DFT results

| Crystal | Symmetry | Case | Functional | Remark | Result |
|---|---|---|---|---|---|
| IrSbTe | P213 | I substitutional on Te (ITe) | HSE06 | further charges may be stable | (0/+) charge transition level above the VBM 1.23 eV; (0/+) charge transition level below the CBM 0.03 eV |
| 2H-MoSe2 | P63/mmc | - | r²SCAN + spin-orbit coupling | The undoped crystal's own electrons and holes change the coefficient by 10 μV/K or more up to 10¹⁸ per cm³ at 900 K, and the second set's often at heavier doping and lower temperature too. Those values hang on the gap, and on giving electrons and holes the same relaxation time. r2SCAN usually makes a gap too narrow. HSE06 gives these bands a gap of 1.37 eV | undoped electrical conductivity over relaxation time along the a axis at 600 K 0.00061 ×10¹⁸ per Ω m s; undoped electrical conductivity over relaxation time along the a axis at 900 K 0.029 ×10¹⁸ per Ω m s; σc/τ (undoped, 600 K) 0.00057 ×10¹⁸ per Ω m s; σc/τ (undoped, 900 K) 0.025 ×10¹⁸ per Ω m s |